DFT results

rhombohedral Th2GeAs (#166) was studied in r2SCAN, where its intrinsic resistivity at 300 K equals 20.1 micro-ohm cm. B2 RhAl (ε_[111] = -0.5%, uniaxial) was studied in PBEsol, where its intrinsic resistivity at 300 K equals 4.3 micro-ohm cm. trigonal HfTi2C2N (#164) was studied in r2SCAN, where its intrinsic resistivity at 300 K equals 15.4 micro-ohm cm. Within r2SCAN, hexagonal WNbC2 (#187) (using the TaNbC2 cell parameters) is found to have an intrinsic resistivity at 300 K of 37.1 micro-ohm cm. Within PBEsol, VB2 (R-3m) (remark: doubtful) is found to have an intrinsic resistivity at 300 K of 24.6 micro-ohm cm. In experiments on VB2 (P6/mmm), the resistivity is 13 μΩ cm. L12 ZrAl3 was studied in PBEsol, where its intrinsic resistivity at 300 K equals 9.2 micro-ohm cm. Measurements on ZrAl3 (I4/mmm) find a resistivity of 17 μΩ cm (293 K). Within PBEsol, hexagonal ZrN (#194) is found to have an intrinsic resistivity at 300 K of 13.9 micro-ohm cm. As measured, ZrN (Fm-3m) has a resistivity of 21.1 μΩ cm (298 K). Within r2SCAN, cubic YSe (#225) (using the YS cell parameters) is found to have an intrinsic resistivity at 300 K of 18.7 micro-ohm cm. LaPd2Si2 (I4/mmm) was studied in r2SCAN, where its intrinsic resistivity at 300 K equals 17.5 micro-ohm cm. B2 ZrRu was studied in r2SCAN, where its intrinsic resistivity at 300 K equals 6.2 micro-ohm cm. CaAl2Si2 (P-3m1) (on the lattice of SrAl2Si2) was studied in PBEsol (remark: doubtful), where its intrinsic resistivity at 300 K equals 66.2 micro-ohm cm. tetragonal TiNbC2 (#123) was studied in PBEsol, where its intrinsic resistivity at 300 K equals 16.0 micro-ohm cm. CsCl-type MgLa was studied in PBEsol, where its intrinsic resistivity at 300 K equals 41.0 micro-ohm cm. tetragonal ordered Hf0.25Zr0.75N (#123) was studied in PBEsol, where its intrinsic resistivity at 300 K equals 12.0 micro-ohm cm. SrGa2 (P6/mmm) was studied in PBEsol, where its intrinsic resistivity at 300 K equals 30.6 micro-ohm cm. Within PBEsol, cubic OsRhAl2 (#225) is found to have an intrinsic resistivity at 300 K of 2.8 micro-ohm cm.